Simulation summary

r2SCAN+rVV10 gives Fmmm Rb₂P₃(111) with a P-1 HfZrO₄(101) [baddeleyite (-101)] overlayer a separation work of 0.51 J/m^2, a minimum interfacial distance of 2.64 Å and an interfacial dipole of 1.47 eV.